Calculated properties

r²SCAN predicts that CuOsF7 [Imma] has an electron effective mass of 7.20 m_e.

r²SCAN predicts that CsSeO2Cl [P21/m] has an electron effective mass of 0.72 m_e.

r²SCAN predicts that Rh2Sn3S3 [R-3] has an electron effective mass of 1.30 m_e.

HSEsol gives BaAl2Ga2O7 [P6_3/m] (pressurized to 4.5 GPa) an electron effective mass of 0.39 m_e.

r²SCAN predicts that CuSCN [P6_3mc] has an electron effective mass of 0.86 m_e.

r2SCAN+rVV10 gives C8H12S2 [Cmce] an electron effective mass of 1.20 m_e.

MS-PBEl gives SbRhF6 [R-3] (remark: doubtful) an electron effective mass of 0.68 m_e.

r2SCAN+rVV10 gives Fr2PdCl5 [P4/mmm] an electron effective mass of 0.16 m_e.

r²SCAN gives AgInGeS3 [Cmcm] an electron effective mass of 0.46 m_e.

PBEsol predicts that BaMgH2O2At2 [Cm] has an electron effective mass of 0.24 m_e.

r²SCAN predicts that Ba2CaTe3 [P-3m1] has an electron effective mass of 0.38 m_e.

r2SCAN+rVV10 gives C11H16N2O5S [P-1] an electron effective mass of 5.30 m_e.

BEEF-vdW gives KSnH [P2_1/m] an electron effective mass of 0.12 m_e.

PBEsol+D3(BJ) gives TeAsBr [P3m1] (same cell size and shape as TeAsI) an electron effective mass of 0.21 m_e.

optB88-vdW predicts that Mg2V2O7 [C2/m] (remark: doubtful) has an electron effective mass of 2.23 m_e.

PBEsol predicts that SnGe2S6 [Fdd2] has an electron effective mass of 0.82 m_e.

PBEsol gives BeCdSi2As4 [I-4] (remark: doubtful) an electron effective mass of 0.24 m_e.

WC predicts that Ag2MgSiO4 [I-4] has an electron effective mass of 0.35 m_e.

HSE06 predicts that Zn2HfSiO6 [R3] has an electron effective mass of 0.37 m_e.

PBEsol gives MgAl2Se4 [Aem2] an electron effective mass of 0.27 m_e.

r²SCAN gives KTb(SeO4)2 [P-3] an electron effective mass of 0.61 m_e.

r²SCAN predicts that RbKSe5 [Cm] has an electron effective mass of 0.57 m_e.

r²SCAN gives LiOsO2F2 [P2_1/c] an electron effective mass of 3.50 m_e.

r²SCAN predicts that Na4BeP2 [R-3m] has an electron effective mass of 0.27 m_e.